DFT results

compound; symmetry; functional; remark; lowest energy among non-FM spin configurations, referenced to FM [meV per magnetic atom]
Y2MnTe7; Cmcm; r2SCAN+rVV10; -; -399
CsPt4O8; R-3m; HSE; the magnetic order is undecided; 0.0